Calculated properties

formula & symmetry & method & result & expt. \\
\hline
Zn(HSeO$_{3}$)$_{2}$·2H$_{2}$O & P2$_{1}$/c & r2SCAN+rVV10 & energy above hull 0.0 meV/atom; cohesive energy 3.65 eV/atom; density 3.43 g/cm³ & density 3.271 g/cm³ (calculated from lattice parameters, X-ray) \\
Ba1 Br6 La1 Tl1 & P$\bar{3}$1c, #163 & r2SCAN+rVV10 & energy above hull 116 meV/atom; cohesive energy 3.95 eV/atom; density 4.37 g/cm³; formation energy with spin-orbit coupling -1.961 eV/atom & - \\
Cu$_{2}$MoO$_{4}$(SeO$_{3}$) & P2$_{1}$/c & r2SCAN+rVV10 & energy above hull 19 meV/atom; cohesive energy 4.64 eV/atom; density 4.71 g/cm³ & density 4.607 g/cm³ (calculated from unit cell, X-ray) \\
Fr$_{3}$ScO$_{3}$ & C2/m & r2SCAN+rVV10 & energy above hull 6 meV/atom; density 6.97 g/cm³; formation energy with spin-orbit coupling -2.180 eV/atom & - \\
C$_{14}$H$_{15}$NO$_{2}$ & P2$_{1}$ & r2SCAN+rVV10 & energy above hull 168 meV/atom; cohesive energy 4.96 eV/atom; density 1.46 g/cm³ & - \\
BS & P-3m1 & r2SCAN+rVV10 & energy above hull 0.0 meV/atom; cohesive energy 5.17 eV/atom; density 2.56 g/cm³ & - \\
C$_{6}$H$_{4}$N$_{4}$S & Pbcn & r2SCAN+rVV10 & energy above hull 251 meV/atom; cohesive energy 5.10 eV/atom; density 1.67 g/cm³ & - \\
C6H9N5O4 & P-1 & r2SCAN+rVV10 & energy above hull 95 meV/atom; cohesive energy 4.78 eV/atom; density 1.68 g/cm³ & - \\
Ba$_{2}$GaAlTe$_{5}$ & Cmc2$_{1}$ & r2SCAN+rVV10 & energy above hull 76 meV/atom; cohesive energy 3.81 eV/atom; density 5.49 g/cm³; formation energy with spin-orbit coupling -1.162 eV/atom & - \\
Sr(NH$_{3}$)$_{2}$Cl$_{2}$ & C2/m & r2SCAN+rVV10 & energy above hull 0.0 meV/atom; cohesive energy 3.63 eV/atom; density 1.91 g/cm³ & - \\
K$_{2}$ZrI$_{6}$ & R-3 & r2SCAN+rVV10 & energy above hull 19 meV/atom; cohesive energy 3.20 eV/atom; density 4.18 g/cm³; formation energy with spin-orbit coupling -1.341 eV/atom & - \\
K$_{2}$C$_{3}$O$_{3}$N$_{3}$H & Cmcm & r²SCAN & energy above hull 0.0 meV/atom; cohesive energy 5.17 eV/atom; density 2.30 g/cm³ & - \\
KVHBP2O9 & P-1 & r2SCAN+U & energy above hull 0.0 meV/atom; density 2.97 g/cm³ & - \\
Ca$_{3}$Al$_{2}$ & P4$_{2}$/mnm & r²SCAN & energy above hull 18 meV/atom; cohesive energy 2.91 eV/atom; density 2.00 g/cm³ & Ca3Al2 (amorphous): density 1.96 g/cm³ (metallic glass) \\
YBrF$_{2}$ & R-3m & r2SCAN+rVV10 & energy above hull 1 meV/atom; cohesive energy 5.64 eV/atom; density 4.93 g/cm³ & - \\
(NH$_{4}$)$_{2}$PdCl$_{6}$ & Fm-3m & r2SCAN+rVV10 & energy above hull 5 meV/atom; cohesive energy 3.11 eV/atom; density 2.59 g/cm³ & density 2.418 g/cm³ (298 K) \\
C$_{14}$H$_{9}$F$_{5}$N$_{2}$O$_{2}$ & P2$_{1}$ & r2SCAN+rVV10 & energy above hull 295 meV/atom; cohesive energy 5.13 eV/atom; density 1.78 g/cm³ & - \\
Ba$_{2}$ScV$_{3}$O$_{11}$ & P2$_{1}$/c & r²SCAN & energy above hull 12 meV/atom; cohesive energy 6.21 eV/atom; density 4.23 g/cm³ & - \\
Na$_{3}$SbTe$_{3}$ & P2$_{1}$3 & r2SCAN+rVV10 & energy above hull 9 meV/atom; cohesive energy 2.73 eV/atom; density 4.40 g/cm³; formation energy with spin-orbit coupling -0.763 eV/atom & - \\
Tl4Cu3F10 & I4/mmm & r2SCAN+U & energy above hull 31 meV/atom; density 7.75 g/cm³; formation energy with spin-orbit coupling -1.859 eV/atom & - \\
MgCrF$_{5}$ & P2$_{1}$/c & r2SCAN+U & energy above hull 55 meV/atom; density 3.44 g/cm³ & - \\
Li2Te2O5 & Pccn & r²SCAN & energy above hull 0.0 meV/atom; cohesive energy 3.97 eV/atom; density 4.47 g/cm³; formation energy with spin-orbit coupling -1.527 eV/atom & - \\
HgNiCl$_{5}$ & C2/c & r2SCAN+U+rVV10 & energy above hull 144 meV/atom; density 4.53 g/cm³; formation energy with spin-orbit coupling -0.627 eV/atom & - \\
KZrF5·H2O & P21/c & r²SCAN & energy above hull 1 meV/atom; cohesive energy 4.85 eV/atom; density 3.23 g/cm³ & - \\
AgZn$_{2}$F$_{6}$ & P4$_{2}$/mnm & r²SCAN & energy above hull 38 meV/atom; cohesive energy 3.36 eV/atom; density 5.22 g/cm³ & - \\
SrP$_{2}$ & P2$_{1}$/c & r²SCAN & energy above hull 0.0 meV/atom; cohesive energy 3.81 eV/atom; density 3.38 g/cm³ & - \\
Pm$_{6}$IO$_{12}$ & R-3 & r²SCAN & energy above hull 0.0 meV/atom; density 6.85 g/cm³; formation energy with spin-orbit coupling -3.024 eV/atom & - \\
BaTeF6 & P21/c & r²SCAN & energy above hull 0.0 meV/atom; cohesive energy 4.22 eV/atom; density 4.98 g/cm³; formation energy with spin-orbit coupling -3.013 eV/atom & - \\
NH$_{4}$CuWSe$_{4}$ & P1 & r2SCAN+rVV10 & energy above hull 0.0 meV/atom; cohesive energy 3.79 eV/atom; density 5.07 g/cm³; formation energy with spin-orbit coupling -0.379 eV/atom & - \\
CaTa$_{4}$O$_{11}$ & P6$_{3}$22 & r²SCAN & energy above hull 0.0 meV/atom; cohesive energy 7.29 eV/atom; density 7.58 g/cm³; formation energy with spin-orbit coupling -3.212 eV/atom & density 7.54 g/cm³ (calciotantite) \\
RaIn$_{2}$Po$_{4}$ & I422 & r2SCAN+rVV10 & energy above hull 9 meV/atom; cohesive energy 3.12 eV/atom; density 7.44 g/cm³; formation energy with spin-orbit coupling -0.649 eV/atom & - \\
Bi$_{4}$SnTe$_{7}$ & P-3m1 & r2SCAN+rVV10 & energy above hull 1 meV/atom; cohesive energy 2.87 eV/atom; density 7.42 g/cm³; formation energy with spin-orbit coupling -0.207 eV/atom & formation enthalpy -255.8 kJ/mol (298 K, EMF) \\